Simulation summary

Pt2Re2Se5Te3 [P3m1] by rev-vdW-DF2 (remark: doubtful: the run may have ended in a false, metastable or unconverged electronic or spin state) => total magnetic moment 0.00 μB per formula unit
hexagonal NiYB [P6₃/mmc] by PBE => net moment per formula unit 0.00 μB
monoclinic In₃AgSr₂ [Cm] by r²SCAN => magnetic moment per formula unit 0.00 μB
trigonal BaSb₂O₆ [P3̄1m] by HSE06 => total spin moment per formula unit 0.00 μB
monoclinic AgLaO₂ [P2/c] by HSE06 => net moment 0.00 μB/formula unit
orthorhombic Mo₂C₈O₂NCl₄ [Amm2] by PBEsol => total magnetic moment 0.00 μB per formula unit
trigonal CrTiAs₂ [P3̄m1] by r²SCAN => total magnetic moment 0.00 μB per formula unit
hexagonal RbAgNO₃F [P6̄m2] by r²SCAN => magnetic moment per formula unit 0.00 μB
monoclinic Cr₂MgSe₄ [C2/m] by r²SCAN (remark: the magnetic order is undecided) => magnetic moment per formula unit 6.00 μB
tetragonal In₂Ge [I4̄m2] by r²SCAN => magnetic moment per formula unit 0.00 μB
hexagonal Pt₆PrB₂ [P6/mmm] by r²SCAN (remark: 4f moments left out) => magnetic moment per formula unit 0.00 μB
triclinic BeB₄C₂N₂ [P1] by r²SCAN => magnetic moment per formula unit 0.00 μB